First-principles data

r2SCAN+rVV10 run on CdZn4Te4Se [Imm2] finished: bulk over shear modulus = 2.30, longitudinal sound speed = 3.82 km/s, transverse sound speed = 2.00 km/s, mean sound speed = 2.24 km/s, Debye temperature = 219 K, minimum lattice thermal conductivity = 0.47 W/(m K)
r2SCAN+rVV10 run on kesterite-type Cu₂ZnGeTe₄ finished: bulk over shear modulus = 2.12, longitudinal sound speed = 3.93 km/s, transverse sound speed = 2.12 km/s, mean sound speed = 2.36 km/s, Debye temperature = 235 K, minimum lattice thermal conductivity = 0.51 W/(m K)
r2SCAN meta-GGA run on monoclinic Mg₂NiSn₂ [C2/m] (remark: metallic, and in good metals electrons carry most of the heat) finished: bulk over shear modulus = 3.96, longitudinal sound speed = 3.74 km/s, transverse sound speed = 1.62 km/s, mean sound speed = 1.83 km/s, Debye temperature = 199 K, minimum lattice thermal conductivity = 0.52 W/(m K)
r2SCAN+rVV10 run on rhombohedral SnP₂Se₆ [R3] finished: bulk over shear modulus = 1.42, longitudinal sound speed = 3.02 km/s, transverse sound speed = 1.82 km/s, mean sound speed = 2.01 km/s, Debye temperature = 202 K, minimum lattice thermal conductivity = 0.42 W/(m K)